Computed values

r2SCAN shifted to the HSE06 gap run on MgCd2UO6 (space group P21/c) finished: onset of direct absorption at 1 per μm = 3.89 eV, calculated onset above band gap = 0.37 eV, onset of direct absorption at 10 per μm = 4.67 eV, direct absorption at 589 nm = 0.00 per μm, efficiency of an ideal solar cell 0.5 μm thick by direct absorption = 0.2 %
r2SCAN+rVV10 shifted to the HSE06 gap run on DyOI (space group P4/nmm) finished: refractive index at 589 nm (across c) = 2.24, refractive index at 589 nm (along c) = 2.10
r2SCAN run on Ca2BN2F (space group Pnma) finished: shear modulus = 31 GPa, Young's modulus = 84 GPa
r2SCAN+rVV10 run on C6H20FeN14O8 (space group P-1) finished: energy above hull = 207 meV/atom, cohesive energy = 4.26 eV/atom, density = 1.77 g/cm³